DFT results

CaP4O11 (Cmce), N on O's site, site 16g at 0.1 0.01 0.27
functional: r2SCAN with HSE06 band edges
ZPL energy for electron capture by the 0 charge state: 4.85 eV
Franck–Condon relaxation energy on electron trapping by the 0 charge state: 1.33 eV
average phonon energy for electron capture in charge state 0: 93 meV
classical activation energy for non-radiative electron capture by a centre of charge 0: 2.32 eV
PL band maximum ħω_max for radiative capture of a CBM electron in charge state 0: 3.51 eV
spectral width of the emission at T = 300 K (e⁻ capture, initial q = 0): 0.85 eV

cesium thallium fluoride CsTl2F7 (Cmmm, orthorhombic)
functional: DFT (r2SCAN)
energy offset between the first and second valence bands: 0.00 eV

SrPb2 (P-3m1)
functional: vdW-DF2
cell volume per atom: 39.1 Å^3/atom

intermetallic Hf2Zn3Al (P63/mmc, hexagonal)
functional: DFT (r2SCAN)
magnetic moment: 0.26 μB/atom

intermetallic In5Bi3 (I4/mcm, tetragonal)
functional: PBEsol + SOC
ħΩ_p: 2.9 eV
Fermi velocity vF (rms): 0.44 ×10⁶ m/s
density of states at the Fermi level for both spins: 0.46 per eV per atom
λep: 1.10
electron-phonon coupling parameter for transport: 1.09
energy below which phonons contribute 50% of the transport coupling constant λtr: 4.7 meV

Mg8IrPd2 (Immm)
functional: DFT (r2SCAN)
mean atoms-in-molecules (AIM) basin volume for Mg: 6.9 Å3
mean atoms-in-molecules (AIM) basin volume for Ir: 54.0 Å3
mean atoms-in-molecules (AIM) basin volume for Pd: 44.4 Å3

Sc8C2O (C2/m, monoclinic)
functional: DFT (r2SCAN)
bulk modulus B: 88 GPa

Ba2BN2Cl (R-3m, rhombohedral)
functional: hybrid DFT (HSE06)
computed E_gap: 3.33 eV

zinc manganese aluminum sulfide ZnMnAlS4 (Imma, orthorhombic), at a temperature of 600 K
functional: DFT (r2SCAN)
cubic-to-harmonic force ratio in percent at classical thermal displacements: 26
percent 4-phonon contribution to τ⁻¹ of heat-carrying phonons: 10
percent of lattice heat conduction due to interband phonon tunneling: 13

HgCd2Te3 (Cmc21), electrons
functional: HSE06 + SOC
maximum PF/τ at 300 K: 1.0 ×10¹⁰ W/(m K² s)
maximum PF/τ at 600 K: 2.7 ×10¹⁰ W/(m K² s)
maximum PF/τ at 900 K: 5.0 ×10¹⁰ W/(m K² s)

As2S5 (C2/c, monoclinic), holes
functional: r2SCAN + SOC
maximum PF/τ at 300 K: 13 ×10¹⁰ W/(m K² s)
maximum PF/τ at 600 K: 28 ×10¹⁰ W/(m K² s)
maximum PF/τ at 900 K: 41 ×10¹⁰ W/(m K² s)

TiNb2S4 (C2/m)
functional: DFT (r2SCAN)
Js: 0.10 T
spin polarisation P(EF): 51 %

potassium sodium tantalum sulfide KNa2TaS4 (Pmn21, orthorhombic)
functional: r2SCAN+rVV10
enthalpy of formation: -1.36 eV atom⁻¹

BeGeSb2 (I-42d)
functional: r2SCAN+rVV10
hull distance: 15 meV/atom
cohesive energy Ec: 3.37 eV atom⁻¹
ρ_calc: 5.38 g/cc
ΔEf with SOC: 0.016 eV atom⁻¹

AcBi2O4At (P4/mmm, tetragonal)
functional: DFT (r2SCAN)
density-of-states mass of conduction electrons: 0.22 m_0
conduction-band effective DOS at 300 K: 2.6e+18 cm⁻³
energy difference between the first and second conduction bands: 1.72 eV
effective mass of holes: 0.61 m_0
mh* (DOS): 2.7 m_0
effective valence band density of states (300 K): 1.1e+20 cm⁻³

bismuth iron selenide BiFeSe (Pbca, orthorhombic), at a temperature of 300 K
functional: DFT (r2SCAN)
median mean free path of heat-carrying phonons: 40 nm
median group velocity vg of the heat carriers: 1.6 km s⁻¹
median lifetime of heat-carrying phonons: 24 ps

intermetallic MnCo2Zn (Fm-3m, cubic)
functional: DFT (r2SCAN)
bulk modulus B: 135 GPa

Zn2NiSeO6 (C2/c, monoclinic)
functional: r2SCAN+U
density-of-states mass of conduction electrons: 0.21 m_0
conduction-band effective DOS at 300 K: 2.4e+18 cm⁻³
splitting between the lowest CB and the next like-spin CB: 1.73 eV
energy separation to the opposite-spin conduction band minimum: 0.07 eV
effective mass of holes: 2.8 m_0
mh* (DOS): 2.5 m_0

NaLiSbCl6 (P-31c)
functional: r2SCAN+rVV10
Sb local moment: 0.19 Bohr magnetons
Cl local moment: 0.11 Bohr magnetons

SrMoF6 (C2/m), +1.5% biaxial strain in the (100) plane
functional: hybrid DFT (HSE06)
remark: doubtful
computed E_gap: 2.18 eV

Hf6ON2 (P-31m), (11-21) surface
functional: r2SCAN+rVV10
work function Φ: 3.95 eV

double perovskite Sr2AlSbO6
functional: hybrid DFT (HSE06)
computed smallest direct band-gap energy Eg,dir: 4.13 eV

vanadium rhodium silicide V2Rh5Si (Pbam, orthorhombic)
functional: DFT (r2SCAN)
electric field gradient Vzz at V: -0.20 ×10²¹ V/m²
ηQ(V): 0.77
magnitude of CQ(V): 0.255 MHz
highest ν_NQR(V): 0.051 MHz
electric field gradient Vzz at Si: 2.96 ×10²¹ V/m²
ηQ(Si): 0.24

LaYO3 (C2)
functional: r2SCAN shifted to the HSE06 gap
long-wavelength refractive index: 1.92
electronic contribution to the dielectric constant: 3.70
refractive index n (λ = 589 nm): 1.96
optical anisotropy Δn in the long-wavelength limit: 0.005
birefringence value (Δn) at λ = 589 nm: 0.005
Abbe value: 39